| formula | symmetry | functional | result |
|---|---|---|---|
| HgMg6Te7 | I-4m2, no. 119 | PBEsol | unit-cell volume (28 atoms) 939.8 Å³; volume per atom 33.57 Å³ |
| BaCu2S2 | I4/mmm | r2SCAN+rVV10 | unit cell volume (Z = 2) 187.9 Å³ |
| LiNpBr4 | Imma, no. 74 | r2SCAN+rVV10 | unit cell volume (24 atoms) 750.0 Å³ |
| W7Mo | P-4m2, no. 115 | PET-OMAD-S (machine-learned potential) | volume of the unit cell 127.2 Å³; number of formula units Z 1 |